Computed values

r²SCAN predicts that Ba2LaPt in P4/nmm has an energy above hull of 4 meV/atom, a cohesive energy of 4.05 eV/atom, a states at Fermi level of 0.55 per eV per atom, an unenhanced Sommerfeld coefficient of 5.20 mJ/(mol K²), a density of 5.49 g/cm³ and a formation energy with spin-orbit coupling of -0.608 eV/atom.
r²SCAN+U predicts that rhombohedral Na₄NiIn₃O₈ in R3̄m, No. 166 has an energy above hull of 48 meV/atom, a states at Fermi level of 0.18 per eV per atom, an unenhanced Sommerfeld coefficient of 6.9 mJ/(mol K²) and a density of 5.47 g/cm³.
r²SCAN+rVV10 predicts that tetragonal Ga₂BiSb in I4̄2d, No. 122 has an energy above hull of 6 meV/atom, a cohesive energy of 2.95 eV/atom, a states at Fermi level of 0.003 per eV per atom, an unenhanced Sommerfeld coefficient of 0.032 mJ/(mol K²), a density of 6.52 g/cm³ and a formation energy with spin-orbit coupling of -0.081 eV/atom.
r²SCAN predicts that orthorhombic MoCrCoIr in Pmmm, No. 47 has an energy above hull of 151 meV/atom, a cohesive energy of 5.26 eV/atom, a states at Fermi level of 0.81 per eV per atom, an unenhanced Sommerfeld coefficient of 7.64 mJ/(mol K²), a density of 12.51 g/cm³ and a formation energy with spin-orbit coupling of -0.023 eV/atom.